{"formula": "gadolinium niobate (GdNbO₄)", "sg": "#13", "case": "at a temperature of 600 K", "xc": "r²SCAN", "a-axis phonon thermal conductivity κph [W/(m K)]": 3.5, "b-direction phonon thermal conductivity kph [W/(m K)]": 3.0, "lattice part of the thermal conductivity along c [W/(m K)]": 3.7}
{"formula": "Ba3MnMo2O9", "sg": "C2", "xc": "r²SCAN+U", "principal EFG component Vzz at the Mn site [×10²¹ V/m²]": 0.97, "quadrupole asymmetry parameter for manganese": 0.56, "abs(CQ) for Mn [MHz]": 7.72, "highest Mn NQR frequency [MHz]": 2.20, "principal EFG component Vzz at the Mo site [×10²¹ V/m²]": -4.50, "quadrupole asymmetry parameter for molybdenum": 0.57}
{"formula": "Rb₂AgPu₃O₁₂", "sg": "#166", "xc": "r²SCAN+U", "average volume of rubidium atoms by Bader partitioning [Å³]": 29.9, "average volume of silver atoms by Bader partitioning [Å³]": 17.5, "average volume of plutonium atoms by Bader partitioning [Å³]": 13.1, "average volume of oxygen atoms by Bader partitioning [Å³]": 15.9}
{"formula": "Gd3Os", "sg": "Pnma", "xc": "r²SCAN", "remark": "the magnetic order is undecided", "largest atom-resolved magnetic moment [μ_B]": 7.16, "magnetic polarization J [T]": 0.00, "absolute spin polarisation at the Fermi level [%]": 0.00, "energy change from FM to the most stable non-FM ordering [meV per magnetic atom]": -9}
{"formula": "NaZnAs", "sg": "P4/nmm", "xc": "HSE06", "calculated minimum direct band gap [eV]": 1.22}
{"formula": "SnIrTe", "sg": "P21", "xc": "r²SCAN", "average volume of tin atoms by Bader partitioning [Å³]": 20.9, "average volume of iridium atoms by Bader partitioning [Å³]": 21.8, "average volume of tellurium atoms by Bader partitioning [Å³]": 25.4}
{"formula": "SrAu₂In", "sg": "#194", "xc": "PBEsol", "DOS near EF (about ±0.2 eV) [states/eV per atom]": 0.460}
{"formula": "amorphous O₀.₅₇₁₄In₀.₁₄₂₉Ga₀.₁₄₂₉Zn₀.₁₄₂₉", "case": "iridium replacing indium, avg. over sites", "xc": "HSE06", "remark": "this method failed its lab check; a learned potential made the glass", "ε(2+/+) − Ev [eV]": 1.27, "Ec − ε(2+/+) [eV]": 1.42, "ε(+/0) − Ev [eV]": 2.15, "Ec − ε(+/0) [eV]": 0.54}
{"formula": "Gd₅CuBi₃", "sg": "#193", "xc": "r²SCAN+rVV10", "avg. Bader charge (Gd) [e]": 1.23, "avg. Bader charge (Cu) [e]": -1.17, "avg. Bader charge (Bi) [e]": -1.66}
{"formula": "Sr₂Pt₄ZnSn₃", "sg": "#115", "xc": "r²SCAN", "interband contribution to ε2 at 3 eV": 7.6, "interband contribution to ε2 at 5 eV": 5.5}
{"formula": "YPt4In4", "sg": "P63/mmc", "xc": "r²SCAN", "mean vibrational wavenumber of the Y sublattice [1/cm]": 147, "mean vibrational wavenumber of the Pt sublattice [1/cm]": 92, "mean vibrational wavenumber of the In sublattice [1/cm]": 126}
{"formula": "CaRu₂Sb₃", "sg": "#63", "xc": "r²SCAN", "average volume of calcium atoms by Bader partitioning [Å³]": 13.9, "average volume of ruthenium atoms by Bader partitioning [Å³]": 18.9, "average volume of antimony atoms by Bader partitioning [Å³]": 26.0}
{"formula": "V₂CrMn₃", "sg": "#123", "xc": "r²SCAN", "elastic stiffness constant C11 [GPa]": 202, "elastic stiffness constant C12 [GPa]": 35.2, "elastic stiffness constant C13 [GPa]": 38.3, "elastic stiffness constant C33 [GPa]": 212, "elastic stiffness constant C44 [GPa]": 88.4, "elastic stiffness constant C66 [GPa]": 86.5}
{"formula": "Ti₃Ru₄Si", "sg": "#229", "xc": "G0W0 from r²SCAN", "hot-electron lifetime at 2 eV (G0W0) [fs]": 15.8, "mean free path for inelastic scattering of 2 eV electrons at the G0W0 level [nm]": 3.8, "mean free path for inelastic scattering of 5 eV electrons at the G0W0 level [nm]": 1.2, "τh at 2 eV (G₀W₀) [fs]": 22.1, "inelastic mean free path (IMFP) of 2 eV holes from G₀W₀ [nm]": 6.7}
{"formula": "Ge(111)/ThO₂(111) junction", "xc": "r²SCAN+rVV10 with HSE06 band edges", "VBO (Ge − ThO₂) [eV]": 2.10, "CBO (Ge − ThO₂) [eV]": -3.26}
{"formula": "(NH₄)₂VOF₄·H₂O", "sg": "#14", "xc": "r²SCAN+U+rVV10", "O 2p orbital occupancy per atom": 4.8, "normalized first moment of the occupied O 2p projected density of states about the VBM [eV]": -3.97, "F 2p orbital occupancy per atom": 5.6, "normalized first moment of the occupied F 2p projected density of states about the VBM [eV]": -4.45}
{"formula": "AsAt₃", "sg": "#148", "case": "under 3 GPa", "xc": "HSE06+D3", "lowest Γ-point phonon frequency excluding acoustic modes (imaginary reported as negative) [1/cm]": 38.00}
{"formula": "Ba2PtNiS6", "sg": "Fm-3m", "case": "at 1 GPa", "xc": "r²SCAN", "lattice parameter along the a axis [Å]": 9.450, "density [g/cm³]": 5.673, "average nearest-neighbour interatomic distance [Å]": 2.531, "shortest Pt–neighbor distance in the first coordination shell [Å]": 2.408, "distance from platinum to the furthest atom in its first coordination sphere [Å]": 2.408, "dilatation ΔV/V [%]": -1.202}
{"formula": "CaCoTe₂O₈", "sg": "#65", "xc": "r²SCAN+U", "TCW [K]": -17}
{"formula": "La₂NiO₃F₂", "sg": "#66", "case": "(010) surface plane, top layer a half layer of O, then F", "xc": "r²SCAN+U", "magnetic moment within the atomic spheres of the uppermost Ni atoms [μ_B]": 1.66}
{"formula": "Mn₂CoSn", "sg": "#216", "xc": "PBEsol", "remark": "doubtful", "lowest Γ-point phonon frequency excluding acoustic modes (imaginary reported as negative) [1/cm]": 189.8}
{"formula": "CsCl-type RhGa", "lab value": "a = 3.006 Å (B2)", "xc": "r²SCAN-L", "lattice parameter along the a axis [Å]": 3.025}
{"formula": "SrYAgSe₃", "sg": "#63", "xc": "r²SCAN", "remark": "without LO-TO splitting", "ω_max(Γ) [1/cm]": 191}
{"formula": "Sc₅Mg₂Rh₂Cu", "sg": "#127", "xc": "r²SCAN", "average volume of scandium atoms by Bader partitioning [Å³]": 13.7, "average volume of magnesium atoms by Bader partitioning [Å³]": 16.4, "average volume of rhodium atoms by Bader partitioning [Å³]": 36.1, "average volume of copper atoms by Bader partitioning [Å³]": 30.1}
{"formula": "Au5Bi", "sg": "P2/m", "xc": "PBEsol", "remark": "doubtful", "average nearest-neighbour interatomic distance [Å]": 2.870}
{"formula": "LiBaSmS3", "sg": "Pnma", "xc": "r²SCAN", "remark": "4f levels left out", "calculated minimum direct band gap [eV]": 2.21}
{"formula": "NaTmS2", "sg": "R-3m", "xc": "r²SCAN", "highest polar LO phonon frequency [1/cm]": 314}
{"formula": "CaY₄Ag₅", "sg": "#123", "case": "(101) surface plane, top layer YAg, then YAg and CaAg", "xc": "r²SCAN", "isotropic part of the surface stress tensor (positive for tension) [N/m]": 0.5}
{"formula": "Ba₂ZnBi₂", "sg": "#72", "xc": "HSE06", "calculated direct gap Eg,dir [eV]": 0.847}
{"formula": "Mn6N", "sg": "P-31m", "case": "+0.8% biaxial strain in the (0001) plane", "xc": "HSE06", "remark": "without LO-TO splitting", "ω_max(Γ) [1/cm]": 653}
{"formula": "Ca₂Ni₂Zn₃", "sg": "#12", "xc": "r²SCAN", "hyperbolic bandwidth [eV]": 0.00, "average interband ε₂ between 800 and 2500 nm": 36}
{"formula": "Sc₂Co₃Al₉", "sg": "#63", "xc": "r²SCAN", "calculated E_gap [eV]": 0.00}